Computed values

Formula & Symmetry & Functional & Zero-point shift of the gap at a fixed lattice, with r2SCAN's phonons [meV] & Shift of the gap at 300 K at a fixed lattice, with r2SCAN's phonons [meV] \\
\hline
monoclinic RbS3Sb & P2_1, no. 4 & r2SCAN's harmonic phonons & -142 & -341 \\